{"compound": "VTa2TiC3", "space_group": "R3m", "method": "SevenNet-0 (machine-learned potential)", "formation energy from the elements [eV/atom]": -0.6}
{"compound": "In2ZnMg4Sr", "space_group": "R-3m", "method": "r²SCAN", "formation energy from the elements [eV/atom]": -0.2}
{"compound": "brannerite-type manganese metavanadate", "method": "GGA-PBEsol", "formation energy from the elements [eV/atom]": -2.2, "experimental value": "formation enthalpy -477.9 kcal/mol, or -2.303 eV/atom (powder, 298.15 K, from the elements, solution calorimetry)"}
{"compound": "Re3Ta5", "space_group": "Im-3m", "method": "r²SCAN", "formation energy from the elements [eV/atom]": -0.4}
{"compound": "Al2SbAs", "space_group": "I-42d", "method": "r2SCAN+rVV10", "formation energy from the elements [eV/atom]": -0.4}
{"compound": "Sn3Tl3Sr2BaH3", "space_group": "R3", "method": "GGA-PBEsol", "formation energy from the elements [eV/atom]": -0.3}
{"compound": "hafnium germanate", "space_group": "I4_1/amd", "method": "r²SCAN", "formation energy from the elements [eV/atom]": -2.8}
{"compound": "SnMnSb2O8", "space_group": "Cmmm", "method": "r²SCAN", "formation energy from the elements [eV/atom]": -1.7}